DFT results

Calculations on C8H20N2O10 (P21/c) with r2SCAN+rVV10 yield an energy separation between the two highest valence bands of 0.00 eV.